Calculated properties

compound, space group, functional, result
BiPO4, I-42m, r²SCAN, unit cell volume (Z = 2) 154.0 Å³
silver gallium aluminum oxide Ag2GaAlO4, C2/m, r²SCAN, unit cell volume (48 atoms) 551.0 Å³
Mg2Ge2PSb3, C2, PBEsol+D3, unit cell volume 453.9 Å³; number of formula units Z 2
rock-salt TiC, -, GFN1-xTB (tight binding), cell volume (Z = 4) 78.39 Å³
Cu4Ag2Al9, C2/m, PBEsol, cell volume V (Z = 2) 441.8 Å³
rhombohedral Sb, -, PBE, unit cell volume (hexagonal axes) 196.3 Å³; number of atoms in the cell 6
Li2NbTaO6, R3, PBEsol, unit-cell volume (hexagonal axes) 332.3 Å³; number of atoms in the cell 30; volume per atom 11.08 Å³
potassium thorium fluoride KThF4, Pm, r²SCAN, unit cell volume 279.9 Å³; number of formula units Z 3